Calculations on Y4BiS2 [Cmcm] with r2SCAN, intrinsic part, bands filled at 300 K yield an unconventional spin Hall conductivity (r²SCAN, spin polarisation along the spin flow) of 120 ħ/e S/cm and a spin Hall conductivity σ_SH from the r2SCAN meta-GGA of -109 ħ/e S/cm.